Simulation summary

formula & space group & functional & result \\
\hline
TiGaAl2Sb4 & P-4m2, no. 115 & PBE & unit-cell volume 244.9 Å³; number of atoms in the cell 8; volume per atom 30.61 Å³ \\
TiMo2 & I4/mmm, no. 139 & r²SCAN+SOC & unit-cell volume (Z = 2) 94.23 Å³ \\
cadmium telluride (CdTe) & R3m, no. 160 & Stillinger-Weber (force field) & unit-cell volume (hexagonal axes) 1223 Å³; number of atoms in the cell 36; volume per atom 33.97 Å³ \\
zinc-blende gallium bismuthide & F-43m, no. 216 & PBEsol & unit-cell volume (Z = 4) 254.1 Å³ \\
Hf10Ge4Si8SbTe & Pmmn, no. 59 & r2SCAN & unit-cell volume (48 atoms) 874.6 Å³ \\
Na8Si7O18 & R-3m, no. 166 & r2SCAN & unit-cell volume (hexagonal axes, Z = 3) 1102 Å³ \\
AlLiF6 & Fm-3m, no. 225 & PBEsol & unit-cell volume 421.7 Å³; number of atoms in the cell 32 \\
zinc-blende cadmium selenide & F-43m, no. 216 & r2SCAN & unit-cell volume 230.8 Å³; number of formula units Z 4 \\
MnPdO4 & P21/c, no. 14 & PBEsol & unit-cell volume 116.3 Å³; number of formula units Z 2 \\
C2S4O6F4 & P21/c & r²SCAN+rVV10 & unit-cell volume 444.2 Å³; number of formula units Z 2 \\
TlF2 & C2/c, no. 15 & r²SCAN+rVV10 & unit-cell volume 417.8 Å³; number of atoms in the cell 24; volume per atom 17.41 Å³ \\
SrLa2O2F4 & I4/mmm & PBEsol & unit-cell volume 261.2 Å³; number of formula units Z 2 \\
K2DyTmSe4 & P2/m & r²SCAN+rVV10 & unit-cell volume 224.0 Å³; number of formula units Z 1 \\
LuScSi2O7 & C2, no. 5 & PBEsol & unit-cell volume 261.3 Å³; number of atoms in the cell 22 \\
In3Ga2Al2P7 & R3m, no. 160 & PET-OMat-S+D3(BJ) (machine-learned potential) & unit-cell volume (hexagonal axes, 42 atoms) 941.8 Å³; volume per atom 22.42 Å³ \\
cubic Laves phase NbCr2 & - & mBEEF & unit-cell volume 320.4 Å³; number of atoms in the cell 24 \\
HfIr2Si2 & P4/nmm, no. 129 & r2SCAN & unit-cell volume (Z = 2) 155.8 Å³; volume per atom 15.58 Å³ \\
Ta7TiAu4 & I4mm & r2SCAN & unit-cell volume (24 atoms) 422.3 Å³ \\
trigonal ZrMo2O8 & P-3m1 & HSE06 & unit-cell volume 195.0 Å³; number of formula units Z 1 \\
MgPbCdSnTe4 & P2/m, no. 10 & BEEF-vdW & unit-cell volume 255.4 Å³; number of atoms in the cell 8 \\
PtNiCuAl2 & Cm, no. 8 & WC & unit-cell volume 143.9 Å³; number of atoms in the cell 10; volume per atom 14.39 Å³ \\
CoNi3 & I4/mmm, no. 139 & r²SCAN+rVV10 & unit-cell volume (8 atoms) 83.49 Å³; volume per atom 10.44 Å³ \\
GaAl3P2As2 & P3m1, no. 156 & PBEsol & unit-cell volume 172.4 Å³; number of formula units Z 1 \\
Cs2NiBr5 & P4/mmm & HISS & unit-cell volume 300.0 Å³; number of formula units Z 1 \\
YIn3AlN5 & R3m & SevenNet-0 (machine-learned potential) & unit-cell volume (hexagonal axes) 467.5 Å³; number of atoms in the cell 30; volume per atom 15.58 Å³ \\
InGa4P5 & Imm2, no. 44 & HSEsol & unit-cell volume 417.1 Å³; number of formula units Z 2 \\
Mg2FeIr5B2 & P4/mbm, no. 127 & r2SCAN & unit-cell volume (20 atoms) 256.6 Å³ \\
Mg2HgCo3O6 & P3m1, no. 156 & PBE & unit-cell volume 128.6 Å³; number of atoms in the cell 12 \\
NaAlSi5 & Cmc21, no. 36 & LAK & unit-cell volume 569.2 Å³; number of atoms in the cell 28; volume per atom 20.33 Å³ \\
mcconnellite (cuprous chromite) & - & MS2 & unit-cell volume (hexagonal axes, 12 atoms) 129.5 Å³ \\
V & Im-3m & MACE-MPA-0 (machine-learned potential) & unit-cell volume 26.45 Å³; number of atoms in the cell 2 \\
NbFeBC & P4/nmm, no. 129 & MACE-MPA-0 (machine-learned potential) & unit-cell volume 80.85 Å³; number of formula units Z 2 \\